With HSE06, we obtain for F-43m SiGe(110) on F-43m ZnS(110) (remark: not checked against measurements) a valence band offset ΔEv (positive if lower in ZnS) of 2.24 eV.
Calculations on LaBO3(100)/Ga2Te5(101) with r2SCAN+rVV10 with HSE06 band edges yield a valence band offset ΔEv (positive if lower in Ga2Te5) of -3.23 eV and a conduction band offset ΔEc (positive if lower in Ga2Te5) of 2.01 eV.
With r2SCAN+rVV10 with HSE06 band edges, we obtain for MgO(100)/ZnSe2(100) a valence band offset ΔEv (positive if lower in ZnSe2) of -1.06 eV and a conduction band offset ΔEc (positive if lower in ZnSe2) of 3.98 eV.
With r2SCAN+rVV10 with HSE06 band edges, we obtain for SrHfO3(001)/Ba2BiSbO6(10-14) a valence band offset ΔEv (positive if lower in Ba2BiSbO6) of -1.63 eV and a conduction band offset ΔEc (positive if lower in Ba2BiSbO6) of 1.41 eV.
Calculations on I-42d AgInSe2(101) on C2/c Bi2Se3O10(100) with r2SCAN+rVV10 with HSE06 band edges yield a valence band offset ΔEv (positive if lower in Bi2Se3O10) of 3.57 eV.
With r2SCAN+rVV10 with HSE06 band edges, we obtain for R-3m NiCl2(0001) on R-3m RbErO2(0001) (remark: 4f levels left out) a valence band offset ΔEv (positive if lower in RbErO2) of -2.31 eV and a conduction band offset ΔEc (positive if lower in RbErO2) of -3.16 eV.
Calculations on GaP(110)/CuBr(110) with r2SCAN+rVV10 with dielectric-dependent hybrid r2SCAN band edges (remark: not checked against measurements) yield a valence band offset ΔEv (positive if lower in CuBr) of 0.28 eV and a conduction band offset ΔEc (positive if lower in CuBr) of -0.09 eV.
Calculations on PaOBr3(001)/Nd2S3(101), fit 2 with r2SCAN+rVV10 with HSE06 band edges (remark: 4f levels left out) yield a valence band offset ΔEv (positive if lower in Nd2S3) of -1.80 eV and a conduction band offset ΔEc (positive if lower in Nd2S3) of -0.428 eV.
Calculations on HfS2(0001)/PbSe(100) with r2SCAN+rVV10 with HSE06 band edges yield a valence band offset ΔEv (positive if lower in PbSe) of -1.69 eV.
Calculations on Fm-3m YN(100) on R-3m KBiS2(11-20) with r2SCAN+rVV10 with HSE06 band edges yield a valence band offset ΔEv (positive if lower in KBiS2) of 1.19 eV.
With HSE06, we obtain for BeTe(110)/AgInS2(110) (remark: not checked against measurements) a valence band offset ΔEv (positive if lower in AgInS2) of 0.92 eV and a conduction band offset ΔEc (positive if lower in AgInS2) of 1.85 eV.
Calculations on ZrS3(001)/CuGaS2(110) with r2SCAN+rVV10 with HSE06 band edges yield a valence band offset ΔEv (positive if lower in CuGaS2) of -1.28 eV and a conduction band offset ΔEc (positive if lower in CuGaS2) of -1.50 eV.
Calculations on InSe(0001) [P-6m2]/cubic GeTe(111) with r2SCAN+rVV10 with HSE06 band edges yield a valence band offset ΔEv (positive if lower in GeTe) of -1.11 eV and a conduction band offset ΔEc (positive if lower in GeTe) of -0.29 eV.
With r2SCAN+rVV10 with HSE06 band edges, we obtain for LiBr(100)/LiF(100) a valence band offset ΔEv (positive if lower in LiF) of 3.47 eV and a conduction band offset ΔEc (positive if lower in LiF) of -2.24 eV.
With r2SCAN+rVV10 with HSE06 band edges, we obtain for rhombohedral InSe(0001)/SrGd2O4(001) (remark: 4f levels left out) a valence band offset ΔEv (positive if lower in SrGd2O4) of 0.74 eV and a conduction band offset ΔEc (positive if lower in SrGd2O4) of -3.22 eV.
Calculations on I41/a ZrGeO4(112) on R-3m RbDyO2(0001) with r2SCAN+rVV10 with HSE06 band edges (remark: 4f levels left out) yield a valence band offset ΔEv (positive if lower in RbDyO2) of -4.22 eV and a conduction band offset ΔEc (positive if lower in RbDyO2) of -3.43 eV.
With r2SCAN+rVV10 with HSE06 band edges, we obtain for ferroelectric orthorhombic ZrO2(210)/trigonal GeO2(10-10) a valence band offset ΔEv (positive if lower in GeO2) of 0.855 eV and a conduction band offset ΔEc (positive if lower in GeO2) of 0.923 eV.
Calculations on SiO2(001) [I-42d]/LiBr(100) with r2SCAN+rVV10 with HSE06 band edges yield a valence band offset ΔEv (positive if lower in LiBr) of -2.48 eV and a conduction band offset ΔEc (positive if lower in LiBr) of -0.78 eV.
Calculations on Cc Ga2S3(010) on Fd-3m Si(100) with r2SCAN+rVV10 with HSE06 band edges yield a valence band offset ΔEv (positive if lower in Si) of -0.62 eV and a conduction band offset ΔEc (positive if lower in Si) of 1.24 eV.
Calculations on AlP(100)/ZnAl2Te4(100) with r2SCAN+rVV10 with HSE06 band edges yield a valence band offset ΔEv (positive if lower in ZnAl2Te4) of -0.73 eV and a conduction band offset ΔEc (positive if lower in ZnAl2Te4) of -0.66 eV.
With r2SCAN+rVV10 with HSE06 band edges, we obtain for Sr3V2O8(0001)/CaPdF6(01-12) a valence band offset ΔEv (positive if lower in CaPdF6) of 2.25 eV and a conduction band offset ΔEc (positive if lower in CaPdF6) of 3.04 eV.
Calculations on BiAlO3(11-20)/PbS(110) with r2SCAN+rVV10 with HSE06 band edges yield a valence band offset ΔEv (positive if lower in PbS) of -2.10 eV.
With r2SCAN+rVV10 with HSE06 band edges, we obtain for Fddd Ag2SO4(011) on Pm-3m BaSnO3(110) a valence band offset ΔEv (positive if lower in BaSnO3) of 0.18 eV and a conduction band offset ΔEc (positive if lower in BaSnO3) of 0.76 eV.
With r2SCAN+rVV10 with HSE06 band edges, we obtain for BAs(110)/MgSb2O6(001), fit 2 a valence band offset ΔEv (positive if lower in MgSb2O6) of 2.73 eV and a conduction band offset ΔEc (positive if lower in MgSb2O6) of 1.22 eV.
With r2SCAN+rVV10 with HSE06 band edges, we obtain for LaLuO3(001)/PbZrO3(100) a valence band offset ΔEv (positive if lower in PbZrO3) of -1.62 eV and a conduction band offset ΔEc (positive if lower in PbZrO3) of 1.40 eV.
With r2SCAN+rVV10 with HSE06 band edges, we obtain for P213 ZrOS(100) on Fm-3m CrN(100) a valence band offset ΔEv (positive if lower in CrN) of -1.45 eV and a conduction band offset ΔEc (positive if lower in CrN) of 0.42 eV.
With r2SCAN+rVV10 with HSE06 band edges, we obtain for In2O3(100)/trigonal SiO2(01-11) a valence band offset ΔEv (positive if lower in SiO2) of 2.57 eV and a conduction band offset ΔEc (positive if lower in SiO2) of -2.69 eV.
With r2SCAN+rVV10 with HSE06 band edges, we obtain for CaSO4(001)/Si(111) a valence band offset ΔEv (positive if lower in Si) of -4.50 eV and a conduction band offset ΔEc (positive if lower in Si) of 2.60 eV.
Calculations on Sc2O3(100)/Sr3GeO(010) with r2SCAN+rVV10 with HSE06 band edges yield a valence band offset ΔEv (positive if lower in Sr3GeO) of -4.74 eV and a conduction band offset ΔEc (positive if lower in Sr3GeO) of 0.29 eV.
With r2SCAN+rVV10 with HSE06 band edges, we obtain for ZnGeAs2(101)/ZnGeP2(101), fit 2 (remark: not checked against measurements) a valence band offset ΔEv (positive if lower in ZnGeP2) of 0.53 eV and a conduction band offset ΔEc (positive if lower in ZnGeP2) of -0.32 eV.
With r2SCAN+rVV10 with HSE06 band edges, we obtain for Pna21 LiB3O5(210) on C2/c BiO2(100) a valence band offset ΔEv (positive if lower in BiO2) of -0.85 eV and a conduction band offset ΔEc (positive if lower in BiO2) of 5.26 eV.
With r2SCAN+rVV10 with HSE06 band edges, we obtain for Bi2Se3O10(100)/CuInSe2(101) a valence band offset ΔEv (positive if lower in CuInSe2) of -3.90 eV and a conduction band offset ΔEc (positive if lower in CuInSe2) of 0.0479 eV.